| Compound | Symmetry | Theory | Remark | Result |
|---|---|---|---|---|
| CaLa8S12 | #9 | r2SCAN | - | Vzz at the Ca nucleus 2.01 ×10²¹ V/m²; η of the EFG at Ca 0.01; magnitude of CQ(Ca) 1.98 MHz; highest nuclear quadrupole resonance frequency of calcium 0.425 MHz |
| GaAlNP | #160 | PBEsol | - | lowest optical-branch frequency at the BZ center (negative for an imaginary mode) 68.41 cm⁻¹ |
| Tl3NiCl6 | #14 | r2SCAN+U+rVV10 | - | formation energy -1.02 eV per atom |
| amorphous Fe0.79B0.13Cr0.08 alloy | - | r2SCAN | a learned potential made the glass | volumetric mass density 7.359 g/cm^3; mean number of nearest neighbours 12.445; avg. bond length 2.523 angstrom; energy of formation ΔEf 0.107 eV per atom |
| ThNiSnH2 | #194 | r2SCAN | - | computed band gap with SOC 0.00 eV |
| Ti3CoPt2 | P4/mmm | r2SCAN | - | ε2 at 0.5 eV excluding the intraband (Drude) term 55; ε2 at 0.75 eV excluding the intraband (Drude) term 57; ε2 at 1 eV excluding the intraband (Drude) term 52; ε2 at 1.25 eV excluding the intraband (Drude) term 42; ε2 at 1.5 eV excluding the intraband (Drude) term 29; ε2 at 2 eV excluding the intraband (Drude) term 20 |
| cubic PbTiO3(100)/cubic BaSnO3(100) heterojunction | - | r2SCAN+rVV10 with HSE06 band edges | - | hole barrier from PbTiO3 into BaSnO3 0.970 eV; electron barrier from BaSnO3 into PbTiO3 1.09 eV |
| C7H3Cl2NO | #2 | r2SCAN+rVV10 | - | average Bader volume of C 9.6 Å3; average Bader volume of H 4.4 Å3; average Bader volume of O 16.1 Å3; average Bader volume of N 21.6 Å3; average Bader volume of Cl 28.7 Å3 |